{"compound": "tetragonal LaCuGa₆", "space_group": "P4/mmm", "method": "r2SCAN meta-GGA", "remark": "metallic, and in good metals electrons carry most of the heat", "carrier thermal conductivity at 300 K according to the Wiedemann–Franz law [W/m-K]": 40, "B/G": 1.82, "v_l [km s⁻¹]": 4.56, "transverse acoustic velocity [km s⁻¹]": 2.57, "average speed of sound [km s⁻¹]": 2.86, "Debye temperature θ_D [K]": 322, "theoretical minimum κ_L [W/m-K]": 0.77}